First-principles data

crystal; symmetry; method; remark; result
AsMgPSn; I2₁2₁2₁; GGA-PBEsol; -; frequency of the lowest Γ-point optical mode (negative values denote imaginary frequencies) 68.46 cm^-1
Mg₂NSc₆; Fm3̄m; r2SCAN meta-GGA; metallic, and in good metals electrons carry most of the heat; "Pugh ratio (K/G) 1.38; P-wave velocity VP 6.65 km s⁻¹; speed of sound (transverse waves) 4.04 km s⁻¹; Debye sound velocity vD 4.46 km s⁻¹; Debye characteristic temperature 480 K; κ_min 1.1 W/(m K)"
amorphous Fe69Ga19P12; -; r2SCAN meta-GGA; "a learned potential made the glass; some cells are partly ordered"; material density 7.39 g/cm3
Ta3MoS8; Cm; r²SCAN+rVV10; the magnetic order is undecided; magnetic moment 0.08 μB per atom